Crystal	Symmetry	Case	observed	Method	Bulk modulus [GPa]
cubic Ca3SrO4	Pm-3m, no. 221	-	-	PBEsol	109
w-BN	-	at 2.5 GPa	BN (wurtzite, P63mc) at ambient pressure: bulk modulus = 400 GPa (300 K)	PBEsol	395